Within DFT-r2SCAN, Nb4Li3O12 (P1, No. 1) is found to have an elastic constant C45 of -2.1 GPa, an elastic constant C46 of -7.8 GPa and an elastic constant C56 of 6.8 GPa.